DFT results

Task: estimate the r2SCAN with HSE06 band edges result for monoclinic SrBiO<sub>3</sub>.
Answer: p-type limit of E<sub>F</sub> − E<sub>V</sub> 0.21 eV and n-type doping limit (E<sub>CBM</sub> − E<sub>F</sub>) 0.54 eV

Q: What does r2SCAN with HSE06 band edges give for α-PbO2-type SnO2 in Pbcn?
A: The p-type limit of E<sub>F</sub> − E<sub>V</sub> is 0.97 eV and the n-type doping limit (E<sub>CBM</sub> − E<sub>F</sub>) is -2.46 eV.

Q: What does r2SCAN with HSE06 band edges give for tetragonal Ti<sub>2</sub>Ni<sub>2</sub>GaSb in I-42d, #122?
A: The p-type limit of E<sub>F</sub> − E<sub>V</sub> is 0.46 eV and the n-type doping limit (E<sub>CBM</sub> − E<sub>F</sub>) is -0.43 eV.

Task: estimate the r2SCAN with HSE06 band edges result for triclinic AgBi<sub>3</sub>O<sub>2</sub>(PO<sub>4</sub>)<sub>2</sub> in P1, #1.
Answer: p-type limit of E<sub>F</sub> − E<sub>V</sub> 1.29 eV and n-type doping limit (E<sub>CBM</sub> − E<sub>F</sub>) 1.97 eV